compound & symmetry & case & functional & result \\
\hline
CaHfN2 & R-3m & - & DFT-HSE06 & calculated least direct gap 2.33 eV; calculated band gap with spin-orbit coupling 1.40 eV; calculated least direct gap with spin-orbit coupling 2.22 eV \\
Zr2PS2 & R-3m & two-dimensional (2D) nanosheet, 2 layers thick & rVV10 & cleavage energy 0.43 J/m² \\
V6SnSb & Pm-3 & - & DFT-r2SCAN & colour CIELAB (L*) 82; colour CIELAB (a*) 0.00; colour CIELAB (b*) 1; colour CIELAB (C*) 1 \\
ordered Cd0.5Zn0.5SnAs2 & I-4 & under 3 GPa & MACE-MPA-0 (machine-learned potential) & lowest optical phonon at the zone centre (negative if imaginary) 40.32 cm⁻¹ \\
Ge2N2O & Cmc21 & +2% uniaxial strain along [010], other dimensions held & DFT-r2SCAN & mean distance to the nearest neighbour 1.785 Å; shortest distance from N to its first shell of neighbours 1.824 Å; longest distance from N to its first shell of neighbours 1.840 Å \\
TiS2 & R-3m & - & HSE06 + spin-orbit coupling & undoped Seebeck coefficient with scattering by density of states (300 K) 936 μV/K; undoped Seebeck coefficient with scattering by density of states (600 K) 480 μV/K; undoped Seebeck coefficient with scattering by density of states (900 K) 338 μV/K \\
Sc2Pd4ZnSn & R-3m & - & DFT-r2SCAN & volume 16.6 Å³ per atom \\
schafarzikite-type NiSb2O4 & - & absolute temperature 600 K & r²SCAN+U & lattice thermal conductivity 1.6 W/(m K); isotopically pure lattice thermal conductivity 1.6 W/(m K); lattice thermal conductivity in 100 nm grains 1.5 W/(m K); lattice thermal diffusivity 0.63 mm²/s; isochoric heat capacity 2.57 MJ/(m³ K); heat capacity weighted anharmonic linewidth percent of frequency 5.0 \\
Hf2ZrVS8 & P2/m & - & vdW-DF-cx & density of states within about 0.4 eV of the Fermi level 0.301 states/eV per atom; spin polarisation near the Fermi level 78.69 %; largest spin moment on one atom 1.186 μB \\
Tl5PaS5 & C2/m & - & r²SCAN+rVV10 & energy above hull 21 meV/atom; cohesive energy 3.94 eV/atom; density 7.37 g/cm³; formation energy with spin-orbit coupling -0.791 eV/atom \\
ScNiSb2 & P4/nmm & 121Sb nuclear gamma resonance (NGR) spectrum & DFT-r2SCAN & mean isomer shift against InSb -0.10 mm/s \\
Ti6GaSi & Pm-3 & - & DFT-HSE06 & density of states within about 0.2 eV of the Fermi level 1.063 states/eV per atom \\